DFT (r2SCAN) run on WCoPt₆ intermetallic (C2/m, monoclinic) (remark: metallic, and in good metals electrons carry most of the heat) finished: bulk over shear modulus = 2.65, longitudinal sound speed = 4.52 km/s, transverse sound speed = 2.26 km/s, mean sound speed = 2.54 km/s, Debye temperature = 307 K, minimum lattice thermal conductivity = 0.83 W/(m K)